Calculations on CSi3 [R-3m, #166] with GFN1-xTB (tight binding) yield a volume of the unit cell (hexagonal axes) of 391.4 Å³ and a number of atoms in the cell of 24.
Calculations on Mn7O12 [C2/m, #12] with r2SCAN+U yield a volume of the unit cell of 424.1 Å³ and a number of formula units Z of 2.
Calculations on Tutton salt Rb2Zn(SO4)2·6H2O with r2SCAN yield a volume of the unit cell (62 atoms) of 678.9 Å³.
Calculations on MoSn11Sr4O16 [P1, #1] with r2SCAN yield a volume of the unit cell of 583.0 Å³ and a number of atoms in the cell of 32.
Calculations on In6Rh4Sc3Hf3 [Amm2, #38] with MACE-MPA-0 (machine-learned potential) yield a volume of the unit cell of 633.2 Å³ and a number of atoms in the cell of 32.
Calculations on HgBeS2 [Cm, #8] with N12 yield a volume of the unit cell (Z = 4) of 299.8 Å³.
With HSE06, we obtain for Pb2CaTe3 [Immm, #71] a volume of the unit cell (12 atoms) of 408.8 Å³ and a volume per atom of 34.06 Å³.
Calculations on Sn5BaTe6 [C2/m, #12] with r2SCAN yield a volume of the unit cell of 829.7 Å³, a number of formula units Z of 2 and a volume per atom of 34.57 Å³.
Calculations on CoFeBeSi [F-43m, #216] with SevenNet-0 (machine-learned potential) yield a volume of the unit cell (Z = 4) of 155.6 Å³.
With r2SCAN, we obtain for Th3Au4 [R-3] a volume of the unit cell (hexagonal axes, 42 atoms) of 1037 Å³.
Calculations on AgYTe2 [P3m1, #156] with SCAN+rVV10 yield a volume of the unit cell (Z = 1) of 123.8 Å³.
Calculations on NiInSn [Ima2] with HSE06 yield a volume of the unit cell of 220.4 Å³ and a number of formula units Z of 4.
With r2SCAN, we obtain for V2Co3Ga3 [Immm] a volume of the unit cell (Z = 2) of 193.8 Å³.
Calculations on GaBeSiP3 [Cc, #9] with r2SCAN+rVV10 yield a volume of the unit cell (24 atoms) of 424.8 Å³.
Calculations on La5Ge4 [Pnma, #62] with r2SCAN yield a volume of the unit cell of 1043 Å³ and a number of atoms in the cell of 36.
With r2SCAN, we obtain for Cd2BaSb2 [I4_1/amd, #141] a volume of the unit cell of 766.6 Å³ and a number of formula units Z of 4.
With MACE-MPA-0 (machine-learned potential), we obtain for ZrSc2BaO6 [Pmc2_1, #26] a volume of the unit cell of 262.9 Å³ and a number of atoms in the cell of 20.
Calculations on SiSnGe2O8 [Cmmm, #65] with SevenNet-0 (machine-learned potential) yield a volume of the unit cell of 239.6 Å³ and a number of formula units Z of 2.
Calculations on Au6Ca5Sr [Cmmm, #65] with r2SCAN yield a volume of the unit cell of 579.1 Å³ and a number of formula units Z of 2.
With r2SCAN, we obtain for Sc6Hf2C7 [Fm-3m] a volume of the unit cell (60 atoms) of 819.6 Å³ and a volume per atom of 13.66 Å³.
Calculations on ZrCuKS3 [Cmcm, #63] with PET-OMAD-S+D3(BJ) (machine-learned potential) yield a volume of the unit cell (24 atoms) of 467.0 Å³.
With r2SCAN, we obtain for YCa2N2 [Pmmn, #59] a volume of the unit cell of 198.8 Å³ and a number of atoms in the cell of 10.
Calculations on ReTe2 [P6_3/mmc, #194] with LDA yield a volume of the unit cell of 144.6 Å³ and a number of atoms in the cell of 6.
Calculations on Cr2HoSi2 [I4/mmm, #139] with r2SCAN yield a volume of the unit cell of 167.2 Å³, a number of atoms in the cell of 10 and a volume per atom of 16.72 Å³.